Simulation summary

compound, space group, case, method, result
LaYO2Br2, P4mm, -, r2SCAN+rVV10 shifted to the HSE06 gap, long-wavelength limit of the optical refractive index n∞ 2.01; electronic contribution to the dielectric constant 4.04; RI at 589 nm 2.05; zero-frequency electronic birefringence Δn(0) 0.065; Δn(589 nm) 0.069; Abbe number Vd 37
C14H12ClCuN2O4, C2/c, -, r2SCAN+rVV10, electron effective mass 4.10 m_0
Y6P2Se3S, C2/m, -, DFT-r2SCAN, "resistivity × MFP, worst axis 31.9 ×10⁻¹⁶ Ω m²"
zinc-blende ZnSe, F-43m, -, SOGGA, birefringence Δn (ne − no) 0.000
VIn2ZnO6, P1, absolute temperature 600 K, r2SCAN+U, force from third-order IFCs as % of that from second-order IFCs at classical thermal displacements 23; percentage contribution of four-phonon processes to the scattering of heat-carrying phonons 14; percentage contribution of tunneling to thermal conductivity 20
CsTlZnF4, P21/m, -, DFT-r2SCAN, mean atoms-in-molecules (AIM) charge on Cs 0.93 e; mean atoms-in-molecules (AIM) charge on Tl 0.85 e; mean atoms-in-molecules (AIM) charge on Zn 1.42 e; mean atoms-in-molecules (AIM) charge on F -0.80 e
InMg2Sc, P4/mmm, -, DFT-r2SCAN, unscreened Drude plasma energy 5.11 eV; smallest principal value of unscreened ħω_p 4.59 eV; position of the lowest plasmon resonance 12.29 eV; quasi-static Q_LSPR (−ε1/ε2) at 633 nm 0.06; solar absorptance αs (opaque) 42 %; VLT (10 nm film) 29 %
GaTi2C, R3m, -, DFT-r2SCAN, D(E) averaged from about 0.4 eV below to about 0.4 eV above EF 0.373 states/eV per atom